{"compound": "Sc₂Sb₂SeSTe₄", "space_group": "No. 44", "method": "PET-OMat-S (machine-learned potential)", "cell volume (20 atoms) [Å³]": 578.0}
{"compound": "Sc₃C₂ (scandium carbide)", "space_group": "No. 164", "method": "r2SCAN+rVV10", "cell volume (5 atoms) [Å³]": 82.39}
{"compound": "Cd₂SeTe", "space_group": "No. 156", "method": "GGA-PBEsol", "cell volume [Å³]": 123.5, "number of atoms in the cell": 4}
{"compound": "SrInGe (strontium indium germanide)", "space_group": "No. 194", "method": "r²SCAN", "cell volume [Å³]": 338.4, "number of formula units Z": 4, "volume per atom [Å³]": 28.20}